Within GGA-PBEsol, Cr3PtAu4 [P2/m] is found to have a unit cell volume of 124.0 Å³ and a number of formula units Z of 1.
Within HSE06, SrPd2Sb [R-3m] is found to have a unit cell volume (hexagonal axes, 12 atoms) of 287.6 Å³.